| formula | space group | method | result |
|---|---|---|---|
| Fe$_2$Pt$_3$Ni$_3$ | Pmmm | EAM (force field) | volume of the unit cell (8 atoms) 97.09 Å³; volume per atom 12.14 Å³ |
| Mo$_2$WH$_3$ | Cmcm | DFT-PBEsol | volume of the unit cell 206.9 Å³; number of atoms in the cell 24 |
| Tl3I2Br | Immm | r²SCAN+rVV10 | volume of the unit cell 479.4 Å³; number of atoms in the cell 12 |
| Heusler Rh$_2$MnSn | - | DFT-r2SCAN | volume of the unit cell (Z = 4) 244.5 Å³; volume per atom 15.28 Å³ |
| LaPtInGa$_2$ | F222 | DFT-PBEsol | volume of the unit cell 406.6 Å³; number of atoms in the cell 20; volume per atom 20.33 Å³ |
| SrLuCuS$_3$ | Cmcm | DFT-HSE06 | volume of the unit cell 510.2 Å³; number of atoms in the cell 24; volume per atom 21.26 Å³ |
| BaZn2Se3 | Pmn21 | r²SCAN+rVV10 | volume of the unit cell 326.9 Å³; number of atoms in the cell 12 |
| CuAg$_2$P | Cmmm | r²SCAN+rVV10 | volume of the unit cell (Z = 40) 2720 Å³ |
| CsAgZnTe2 | Cmme | r²SCAN+rVV10 | volume of the unit cell 626.8 Å³; number of atoms in the cell 20; volume per atom 31.34 Å³ |
| TiSi$_2$O$_6$ | C2 | rigid-ion Morse (force field) | volume of the unit cell 258.6 Å³; number of atoms in the cell 18 |
| sodium antimonite | C2/c | DFT-r2SCAN | volume of the unit cell (Z = 4) 245.4 Å³ |
| Ta3GeC | Cmcm | DFT-r2SCAN | volume of the unit cell (Z = 4) 290.6 Å³ |